Computed values

| formula | space group | theory | remark | result |
|---|---|---|---|---|
| Zr₄GaPN₂ | P-6m2 | DFT-r2SCAN | - | energy above hull 99 meV/atom; cohesive energy 6.27 eV/atom; states at Fermi level 0.30 per eV per atom; unenhanced Sommerfeld coefficient 5.68 mJ/(mol K²); density 6.53 g/cm³ |
| Ni₅Ga₃ with Cu substituted for 5 of the 15 Ni atoms and Zn for 4 of the 9 Ga atoms | - | DFT-r2SCAN | - | volume change on forming from the elements -11.5 %; heat of formation -0.252 eV/atom; energy above competing phases 0.0103 eV/atom |
| Mn3B2 | P4/mbm | PBEsol+DMFT | - | electronic heat capacity coefficient γ 45.365 mJ/(mol K²) |
| MnCrTe4 | P2/m | r²SCAN+rVV10 | - | energy above hull 0.0 meV/atom; cohesive energy 3.28 eV/atom; states at Fermi level 0.32 per eV per atom; unenhanced Sommerfeld coefficient 4.50 mJ/(mol K²); density 6.50 g/cm³; formation energy with spin-orbit coupling -0.408 eV/atom |
| SrAl₃ | P6₃/mmc | DFT-r2SCAN | - | energy above hull 86 meV/atom; cohesive energy 3.33 eV/atom; states at Fermi level 0.63 per eV per atom; unenhanced Sommerfeld coefficient 5.96 mJ/(mol K²); density 2.88 g/cm³ |
| 83.7TiO₂-16.3Ta₂O₅ glass (mol%) | - | r²SCAN+rVV10 | a learned potential made the glass | vibrational entropy at 300 K 2.16 k_B per atom; zero-point energy 73.9 meV/atom |
| PbTcO4 | P21/c | DFT-r2SCAN | - | energy above hull 65 meV/atom; cohesive energy 4.85 eV/atom; states at Fermi level 0.14 per eV per atom; unenhanced Sommerfeld coefficient 1.98 mJ/(mol K²); density 6.74 g/cm³; formation energy with spin-orbit coupling -1.391 eV/atom |
| Nb₂S | P4/nmm | r²SCAN+D4, harmonic | - | ratio of the lowest phonon gap's upper edge to its lower (1 if there is no gap) by r2SCAN 1; zero-point energy by r2SCAN 38.9 meV per atom; vibrational entropy at 298 K by r2SCAN 83.4 J/(mol K) |